Computed values

Task: estimate the r2SCAN meta-GGA result for orthorhombic TaTiW<sub>4</sub> (Cmmm).
Answer: imaginary part of the interband dielectric function at 0.5 eV 47, imaginary part of the interband dielectric function at 0.75 eV 34, imaginary part of the interband dielectric function at 1 eV 37, imaginary part of the interband dielectric function at 1.25 eV 39, imaginary part of the interband dielectric function at 1.5 eV 30 and imaginary part of the interband dielectric function at 2 eV 24